* palmierite-type lead orthovanadate: r²SCAN magnetic moment per atom 0.00 μB/atom
* ThRh(2 1 1) [Pm-3m]: r2SCAN+rVV10 surface energy σ 1.14 J/m^2
* Ra3Au2 [R-3m]: r²SCAN λ × mean-squared phonon energy 5 meV², r2SCAN logarithmically averaged phonon energy ħω_log 5.3 meV
* LaScH4 [R-3m]: GGA-PBE V/N 12.0 A^3/atom